First-principles data

ordered AlP0.5As0.5 (space group C2), neutral point defect As_Al (next to 1 As and 3 P), 36-atom supercell by DFT-HSE06 -> calculated widest DOS gap near the Fermi level EF 0.598 eV, calculated gap between the highest occupied and lowest unoccupied levels 0.231 eV
Ca3Lu4O9 (space group R3), S substituting for O (site 3 of 3), 11.1% S by BLYP -> calculated widest DOS gap near the Fermi level EF 3.590 eV, calculated gap between the highest occupied and lowest unoccupied levels 3.590 eV
ordered Ga0.2Al0.8P0.8As0.2 (space group I-4), neutral point defect V_Ga, 40-atom supercell by WC -> calculated widest DOS gap near the Fermi level EF 1.039 eV, calculated gap between the highest occupied and lowest unoccupied levels 0.101 eV
SrZrO3 (space group Pnma) by DFT-HSE06 -> calculated widest DOS gap near the Fermi level EF 5.322 eV, calculated gap between the highest occupied and lowest unoccupied levels 5.322 eV